We ran r2SCAN+rVV10 on C32H30Si2 (P-1, no. 2) and found that its E_above_hull is 170 meV atom⁻¹, its cohesive energy of the solid is 5.10 eV per atom and its theoretical density is 1.26 g cm⁻³.
We ran r2SCAN+U on Na2FeO3 (P-1) and found that its E_above_hull is 20 meV atom⁻¹ and its theoretical density is 3.84 g cm⁻³.
When Cr1 Rb1 Se2 (R-3m, no. 166) is calculated with r2SCAN+rVV10, the E_above_hull is 0.0 meV atom⁻¹, the cohesive energy of the solid is 3.60 eV per atom and the theoretical density is 5.03 g cm⁻³.
We ran r2SCAN on Li8 N2 Se1 (I41md, no. 109) and found that its E_above_hull is 0.0 meV atom⁻¹, its cohesive energy of the solid is 2.96 eV per atom and its theoretical density is 2.21 g cm⁻³.
When C1 O5 Pm2 (Cmcm, no. 63) is calculated with r2SCAN (remark: 4f levels left out), the E_above_hull is 0.0 meV atom⁻¹ and the theoretical density is 5.97 g cm⁻³.
We ran r2SCAN on Mn2 P12 W1 (C2/c, no. 15) and found that its E_above_hull is 5 meV atom⁻¹, its cohesive energy of the solid is 3.99 eV per atom, its theoretical density is 5.10 g cm⁻³ and its formation energy per atom including spin-orbit coupling is -0.319 eV per atom.
When C24H14O4 (P-1, no. 2) is calculated with r2SCAN+rVV10, the E_above_hull is 229 meV atom⁻¹, the cohesive energy of the solid is 5.58 eV per atom and the theoretical density is 1.51 g cm⁻³.
We ran r2SCAN on F6 In1 Pu1 (Fm-3m, no. 225) and found that its E_above_hull is 97 meV atom⁻¹, its cohesive energy of the solid is 4.77 eV per atom and its theoretical density is 4.72 g cm⁻³.
We ran r2SCAN on VBO4 (P-1) and found that its E_above_hull is 47 meV atom⁻¹, its cohesive energy of the solid is 6.16 eV per atom and its theoretical density is 2.94 g cm⁻³.
When Cu1 S3 Sn1 Y1 (Cmcm, no. 63) is calculated with r2SCAN, the E_above_hull is 50 meV atom⁻¹, the cohesive energy of the solid is 4.54 eV per atom, the theoretical density is 4.79 g cm⁻³ and the formation energy per atom including spin-orbit coupling is -1.180 eV per atom.
We ran r2SCAN+U on Co1 Cs3 F8 K3 (C2/m, no. 12) and found that its E_above_hull is 57 meV atom⁻¹ and its theoretical density is 3.62 g cm⁻³.
We ran r2SCAN on O1 Se2 Y2 (Ibam, no. 72) and found that its E_above_hull is 58 meV atom⁻¹, its cohesive energy of the solid is 5.98 eV per atom and its theoretical density is 5.48 g cm⁻³.
When Ag1 Pu2 Rb1 Te4 (Cmcm, no. 63) is calculated with r2SCAN+rVV10, the E_above_hull is 0.0 meV atom⁻¹, the cohesive energy of the solid is 3.87 eV per atom, the theoretical density is 7.23 g cm⁻³ and the formation energy per atom including spin-orbit coupling is -1.163 eV per atom.
When Cs2 Cu2 Hf1 S4 (C2/m, no. 12) is calculated with r2SCAN, the E_above_hull is 35 meV atom⁻¹, the cohesive energy of the solid is 4.30 eV per atom, the theoretical density is 5.55 g cm⁻³ and the formation energy per atom including spin-orbit coupling is -1.258 eV per atom.
We ran r2SCAN+rVV10 on Be1 Cd1 Te2 (Pmn21, no. 31) and found that its E_above_hull is 39 meV atom⁻¹, its cohesive energy of the solid is 3.01 eV per atom, its theoretical density is 5.61 g cm⁻³ and its formation energy per atom including spin-orbit coupling is -0.441 eV per atom.
When Ac2 Cr1 O6 Sc1 (P21/c, no. 14) is calculated with r2SCAN+U, the E_above_hull is 0.0 meV atom⁻¹, the theoretical density is 8.23 g cm⁻³ and the formation energy per atom including spin-orbit coupling is -3.550 eV per atom.
We ran r2SCAN on As3 Be2 Ge2 P1 (C2, no. 5) and found that its E_above_hull is 3 meV atom⁻¹, its cohesive energy of the solid is 3.68 eV per atom and its theoretical density is 4.54 g cm⁻³.
We ran r2SCAN+rVV10 on CH3EuO7S (P43, no. 78) and found that its E_above_hull is 43 meV atom⁻¹, its cohesive energy of the solid is 4.77 eV per atom and its theoretical density is 3.78 g cm⁻³.
When GaSeI (Pca21) is calculated with r2SCAN+rVV10, the E_above_hull is 0.0 meV atom⁻¹, the cohesive energy of the solid is 3.04 eV per atom, the theoretical density is 4.78 g cm⁻³ and the formation energy per atom including spin-orbit coupling is -0.638 eV per atom. In the lab, GaSeI (phase not stated) shows a density of 4.23 g/cm³.
When Ga1 O6 Ru1 Sr2 (Fm-3m, no. 225) is calculated with r2SCAN, the E_above_hull is 0.0 meV atom⁻¹, the cohesive energy of the solid is 5.27 eV per atom and the theoretical density is 6.18 g cm⁻³.
We ran r2SCAN+rVV10 on Cs3HgCl5 (Pnma) and found that its E_above_hull is 8 meV atom⁻¹, its cohesive energy of the solid is 2.94 eV per atom, its theoretical density is 4.12 g cm⁻³ and its formation energy per atom including spin-orbit coupling is -1.870 eV per atom.
When As2 Ba1 Cu2 O8 (P-1, no. 2) is calculated with r2SCAN, the E_above_hull is 33 meV atom⁻¹, the cohesive energy of the solid is 4.49 eV per atom and the theoretical density is 4.68 g cm⁻³.
We ran r2SCAN on langasite-type La3Zn3SbSi2O14 and found that its E_above_hull is 2 meV atom⁻¹, its cohesive energy of the solid is 5.72 eV per atom, its theoretical density is 5.51 g cm⁻³ and its formation energy per atom including spin-orbit coupling is -2.768 eV per atom.
We ran r2SCAN+rVV10 on F3 Ge2 I1 (C2221, no. 20) and found that its E_above_hull is 46 meV atom⁻¹, its cohesive energy of the solid is 3.74 eV per atom, its theoretical density is 4.51 g cm⁻³ and its formation energy per atom including spin-orbit coupling is -1.692 eV per atom.
We ran r2SCAN on Li4Y3USe8 (R-3m) and found that its E_above_hull is 12 meV atom⁻¹, its cohesive energy of the solid is 4.63 eV per atom, its theoretical density is 5.11 g cm⁻³ and its formation energy per atom including spin-orbit coupling is -1.850 eV per atom.
We ran r2SCAN on Au1 F4 Sr1 (I4/mcm, no. 140) and found that its E_above_hull is 56 meV atom⁻¹, its cohesive energy of the solid is 4.09 eV per atom, its theoretical density is 6.30 g cm⁻³ and its formation energy per atom including spin-orbit coupling is -2.633 eV per atom.
When Li2AgNpCl8 (P-1) is calculated with r2SCAN+U, the E_above_hull is 21 meV atom⁻¹ and the theoretical density is 3.33 g cm⁻³.
We ran r2SCAN+rVV10 on Ca1 Cd2 K2 S4 (C2/m, no. 12) and found that its E_above_hull is 30 meV atom⁻¹, its cohesive energy of the solid is 3.48 eV per atom and its theoretical density is 3.40 g cm⁻³.
When Au1 O6 Se2 Sr1 (C2/c, no. 15) is calculated with r2SCAN, the E_above_hull is 89 meV atom⁻¹, the cohesive energy of the solid is 3.97 eV per atom, the theoretical density is 5.39 g cm⁻³ and the formation energy per atom including spin-orbit coupling is -1.234 eV per atom.
When NaBaZr2F11 (I41/a) is calculated with r2SCAN, the E_above_hull is 0.0 meV atom⁻¹, the cohesive energy of the solid is 5.62 eV per atom and the theoretical density is 4.59 g cm⁻³.
When C10H14B2Cl4N2O4Pt (P-1, no. 2) is calculated with r2SCAN+rVV10, the E_above_hull is 191 meV atom⁻¹, the cohesive energy of the solid is 4.76 eV per atom, the theoretical density is 2.37 g cm⁻³ and the formation energy per atom including spin-orbit coupling is -0.572 eV per atom.
When Ca2 Cd1 Cs3 F9 (P-3m1, no. 164) is calculated with r2SCAN, the E_above_hull is 0.0 meV atom⁻¹, the cohesive energy of the solid is 4.42 eV per atom and the theoretical density is 4.62 g cm⁻³.